Calculated properties

r²SCAN predicts that cubic V$_{6}$MoSi (space group Pm$\bar{3}$) has an E above hull of 66 meV atom⁻¹, an E$_{coh}$ of 5.03 eV per atom, a density of states at the Fermi level of 0.63 per eV per atom, a band-structure Sommerfeld coefficient γ$_{band}$ of 11.92 mJ/(mol K²) and a crystal density of 6.66 g/cm³.

r²SCAN gives monoclinic Fe$_{2}$CoPt$_{8}$ (space group C2/m) an E above hull of 50 meV atom⁻¹, an E$_{coh}$ of 5.62 eV per atom, a density of states at the Fermi level of 0.71 per eV per atom, a band-structure Sommerfeld coefficient γ$_{band}$ of 18.5 mJ/(mol K²), a crystal density of 17.94 g/cm³ and a ΔE$_{f}$ with SOC of -0.193 eV per atom.

PBEsol+DMFT predicts that Cu2CoAl2 (space group I4/mmm) has a γ of 13.520 mJ/(mol K²).

PBEsol+DMFT predicts that monoclinic Zr$_{2}$VS$_{4}$Te$_{2}$ (space group Cm) (+1.5% shear deformation between [010] and [001]) has a γ of 38.781 mJ/(mol K²).

PBEsol+DMFT gives orthorhombic Hf$_{5}$ZrFeAs$_{2}$ (space group Amm2) a γ of 21.429 mJ/(mol K²).

Measurements on LiF (Fm-3m) find a linear thermal expansion coefficient of 34.4 10⁻⁶/K (cubic), a Grüneisen parameter of 1.66, a heat capacity of 9.67 cal/(mol K) (273 to 293 K, mean over range) and a standard entropy of 35.9 J/(mol K) (cubic, 298 K). GGA-PBEsol gives LiF an average linear CTE at 300 K of 30.77 ppm/°C, a Grüneisen γ(300 K) of 1.651, a Cp (300 K) of 42.12 J/(mol K) and an absolute entropy at 298.15 K of 34.54 J/(mol K).

r²SCAN gives cubic LaCuAgIn (space group F$\bar{4}$3m) an E above hull of 85 meV atom⁻¹, an E$_{coh}$ of 3.60 eV per atom, a density of states at the Fermi level of 0.35 per eV per atom, a band-structure Sommerfeld coefficient γ$_{band}$ of 3.32 mJ/(mol K²) and a crystal density of 8.09 g/cm³.

PBEsol+DMFT at 600 K with a fixed double counting gives orthorhombic GdNi$_{2}$Ga (space group Pmma) a share of the density of states projected onto magnetic ions at the poorer gap edge in dynamical mean-field theory (0 if there is no gap or a wide band sets it) of 0.00 % and an electronic heat capacity coefficient by DMFT of 4.96 mJ/(mol K²).

r²SCAN+rVV10 predicts that BaSr5Bi4 (space group C2/m) has an E above hull of 67 meV atom⁻¹, an E$_{coh}$ of 3.27 eV per atom, a density of states at the Fermi level of 0.03 per eV per atom, a band-structure Sommerfeld coefficient γ$_{band}$ of 0.7 mJ/(mol K²), a crystal density of 5.68 g/cm³ and a ΔE$_{f}$ with SOC of -1.041 eV per atom.

r²SCAN predicts that La2RhPtGe4 (space group Amm2) has an E above hull of 0.0 meV atom⁻¹, an E$_{coh}$ of 5.29 eV per atom, a density of states at the Fermi level of 0.43 per eV per atom, a band-structure Sommerfeld coefficient γ$_{band}$ of 8.16 mJ/(mol K²), a crystal density of 8.60 g/cm³ and a ΔE$_{f}$ with SOC of -0.971 eV per atom.

r²SCAN predicts that tetragonal V$_{2}$Rh$_{2}$Pd (space group P4/mbm) has an E above hull of 104 meV atom⁻¹, an E$_{coh}$ of 5.16 eV per atom, a density of states at the Fermi level of 0.71 per eV per atom, a band-structure Sommerfeld coefficient γ$_{band}$ of 8.35 mJ/(mol K²) and a crystal density of 9.69 g/cm³.

r²SCAN gives rhombohedral Mg$_{8}$Ag$_{6}$In (space group R$\bar{3}$) an E above hull of 80 meV atom⁻¹, an E$_{coh}$ of 2.33 eV per atom, a density of states at the Fermi level of 0.41 per eV per atom, a band-structure Sommerfeld coefficient γ$_{band}$ of 14.5 mJ/(mol K²) and a crystal density of 5.06 g/cm³.

PBEsol+DMFT predicts that tetragonal Co$_{9}$B$_{2}$Ge$_{4}$ (space group I$\bar{4}$2m) (uniaxial [001] strain of +3%) has a γ of 64.06 mJ/(mol K²).

Experiment gives As (R-3m) a linear thermal expansion coefficient of 15.5 10⁻⁶/K (300 K), a linear thermal expansion coefficient of 1.2 10⁻⁶/K (in the basal plane, 298 K), a linear thermal expansion coefficient of 43.447 10⁻⁶/K (along c, 283 K), a Grüneisen parameter of 1.44 (thermodynamic) and a heat capacity of 25.7 J/(mol K) (α (metallic, rhombohedral)). PET-OMAD-S (machine-learned potential) predicts that gray As (space group R-3m) has a lowest Γ-point phonon frequency excluding acoustic modes (imaginary reported as negative) of 144.4 cm^-1, an average linear CTE at 300 K of 20.82 ppm/°C, a linear thermal expansivity normal to the c-axis at 300 K of 0.020 ppm/°C, an α$_{c}$ at 300 K of 62.44 ppm/°C, a Grüneisen γ(300 K) of 1.599 and a Cp (300 K) of 24.55 J/(mol K).

r²SCAN+rVV10 gives ZrTe4 (space group P4/mcc) an E above hull of 19 meV atom⁻¹, an E$_{coh}$ of 3.86 eV per atom, a density of states at the Fermi level of 0.24 per eV per atom, a band-structure Sommerfeld coefficient γ$_{band}$ of 2.85 mJ/(mol K²), a crystal density of 6.34 g/cm³ and a ΔE$_{f}$ with SOC of -0.653 eV per atom.

r²SCAN, harmonic gives RbZr2N3 (space group P-3m1) an upper edge divided by lower edge of the lowest-frequency gap in the r2SCAN phonon spectrum (set to 1 without a gap) of 1, a zero-point energy (r2SCAN) of 59.7 meV atom⁻¹ and a S$_{vib}$(298 K, r2SCAN) of 130.8 J/(mol K).

r²SCAN gives orthorhombic Sr$_{2}$Pt$_{4}$Zn$_{5}$ (space group Fmmm) an E above hull of 49 meV atom⁻¹, an E$_{coh}$ of 3.74 eV per atom, a density of states at the Fermi level of 0.22 per eV per atom, a band-structure Sommerfeld coefficient γ$_{band}$ of 5.6 mJ/(mol K²), a crystal density of 9.95 g/cm³ and a ΔE$_{f}$ with SOC of -0.644 eV per atom.

PBEsol+DMFT predicts that Ti3NbPd2 (space group P4/mmm) has a γ of 23.298 mJ/(mol K²).

PBEsol+DMFT gives tetragonal Fe$_{2}$MnGeN (space group I4/mcm) (remark: not the ground state) a γ of 23.265 mJ/(mol K²).

r²SCAN predicts that tetragonal V$_{2}$NiB$_{2}$ (space group P4/mbm) has an E above hull of 87 meV atom⁻¹, an E$_{coh}$ of 5.93 eV per atom, a density of states at the Fermi level of 0.71 per eV per atom, a band-structure Sommerfeld coefficient γ$_{band}$ of 8.40 mJ/(mol K²) and a crystal density of 6.53 g/cm³.

PBEsol+DMFT predicts that monoclinic Co$_{3}$NiSe$_{7}$S (space group Cm) has a γ of 18.44 mJ/(mol K²).

r²SCAN gives triclinic Na$_{6}$Be$_{8}$O$_{11}$ (space group P$\bar{1}$) a phonon contribution to the entropy (T = 50 K) of 25 J/(mol K), a phonon contribution to the entropy (T = 100 K) of 100 J/(mol K), a phonon contribution to the entropy (T = 200 K) of 260 J/(mol K), a phonon contribution to the entropy (T = 298 K) of 403 J/(mol K), a phonon contribution to the entropy (T = 600 K) of 742 J/(mol K) and a phonon contribution to the entropy (T = 1000 K) of 1032 J/(mol K).

PBEsol+DMFT gives hexagonal Co$_{2}$AgCu$_{2}$In (space group P$\bar{6}$m2) a γ of 94.38 mJ/(mol K²).

r²SCAN+rVV10 gives Sr4Pd3Bi8 (space group P-4m2) an E above hull of 72 meV atom⁻¹, an E$_{coh}$ of 3.38 eV per atom, a density of states at the Fermi level of 0.59 per eV per atom, a band-structure Sommerfeld coefficient γ$_{band}$ of 20.7 mJ/(mol K²), a crystal density of 8.68 g/cm³ and a ΔE$_{f}$ with SOC of -0.612 eV per atom.

r²SCAN gives Dy5Mg24 (space group I-43m) an E above hull of 8 meV atom⁻¹, a density of states at the Fermi level of 0.61 per eV per atom, a band-structure Sommerfeld coefficient γ$_{band}$ of 41.8 mJ/(mol K²) and a crystal density of 3.28 g/cm³.

As measured, CaH2 (Pnma) has a heat capacity of 41 J/(mol K) (single crystal, 298 K) and a standard entropy of 41.8 J/(mol K) (298 K). PET-OMAD-S (machine-learned potential) gives cubic CaH$_{2}$ (space group Fm$\bar{3}$m) a lowest Γ-point phonon frequency excluding acoustic modes (imaginary reported as negative) of 724.0 cm^-1, an average linear CTE at 300 K of 16.81 ppm/°C, a Grüneisen γ(300 K) of 1.384, a Cp (300 K) of 39.00 J/(mol K) and an absolute entropy at 298.15 K of 36.03 J/(mol K).

r²SCAN gives cubic CsWF$_{7}$ (space group Pa$\bar{3}$) a heat capacity at 50 K and constant volume of 70.2 J/(mol K), a heat capacity at 100 K and constant volume of 100.8 J/(mol K), a heat capacity at 200 K and constant volume of 152.1 J/(mol K), a heat capacity at 298 K and constant volume of 180.9 J/(mol K), a heat capacity at 600 K and constant volume of 211.5 J/(mol K) and a heat capacity at 1000 K and constant volume of 219.6 J/(mol K).

a learned potential, harmonic, on a structure that the potential relaxed and DFT didn't gives monoclinic Na$_{2}$MgMnF$_{6}$ (space group P2$_{1}$/m) a first phononic band gap edge ratio from a machine-learned interatomic potential (upper/lower, 1 when there is no gap) of 1, a ZPE (MLIP) of 47.9 meV atom⁻¹ and a S$_{vib}$ (298 K, MLIP) of 247 J/(mol K).

r²SCAN predicts that antiperovskite La$_{3}$SnC has an E above hull of 0.0 meV atom⁻¹, an E$_{coh}$ of 5.15 eV per atom, a density of states at the Fermi level of 0.48 per eV per atom, a band-structure Sommerfeld coefficient γ$_{band}$ of 5.70 mJ/(mol K²), a crystal density of 6.38 g/cm³ and a ΔE$_{f}$ with SOC of -0.618 eV per atom.

r²SCAN predicts that trigonal BiScTeO$_{6}$ (space group P$\bar{3}$1c) has a phonon contribution to the entropy (T = 50 K) of 17.1 J/(mol K), a phonon contribution to the entropy (T = 100 K) of 51.3 J/(mol K), a phonon contribution to the entropy (T = 200 K) of 122.4 J/(mol K), a phonon contribution to the entropy (T = 298 K) of 183.6 J/(mol K), a phonon contribution to the entropy (T = 600 K) of 318.6 J/(mol K) and a phonon contribution to the entropy (T = 1000 K) of 427.5 J/(mol K).

r²SCAN predicts that tetragonal CaRhSiN (space group P4/nmm) has an E above hull of 0.0 meV atom⁻¹, an E$_{coh}$ of 5.44 eV per atom, a density of states at the Fermi level of 0.12 per eV per atom, a band-structure Sommerfeld coefficient γ$_{band}$ of 1.16 mJ/(mol K²) and a crystal density of 4.92 g/cm³.

PBEsol+DMFT gives monoclinic TiPtSe$_{3}$Te (space group Cm) a γ of 2.142 mJ/(mol K²).